DFT results

| Compound | Space group | Functional | Remark | Result |
|---|---|---|---|---|
| Mg₆Ir₃Zn | C2/m, monoclinic | r2SCAN | - | volume of the conventional unit cell (Z = 2) 350.0 Å³; volume per atom 17.50 Å³ |
| HfVMoGa₄ | I-4m2, tetragonal | r2SCAN | - | volume of the conventional unit cell (14 atoms) 217.6 Å³; volume per atom 15.54 Å³ |
| Si₂CGe | C2/m, monoclinic | r2SCAN | doubtful: a label or description may not fit the structure that was computed | volume of the conventional unit cell 130.3 Å³; number of atoms in the cell 8 |
| K2GaH5 | P4/mmm | r2SCAN | doubtful: two programs disagree under PBEsol | volume of the conventional unit cell (8 atoms) 122.0 Å³; volume per atom 15.26 Å³ |